B33 AlZr (temperature: 1200) was studied in PET-OMAD, anharmonic (SCPH), on a structure that the potential relaxed and DFT didn't, where its SCPH vibrational entropy S_vib at 1200 K (MLIP) equals 124.6 J/(mol K), its onset temperature of phonon stability (SCPH, ML potential) equals 0.0 K and its σ^A (1200 K, SCPH, MLIP, no zero-point motion) equals 0.32.